DFT results

crystal  space group  functional  V/N [Å³/atom]
SrPtZn6  P4/mmm  r2SCAN meta-GGA  19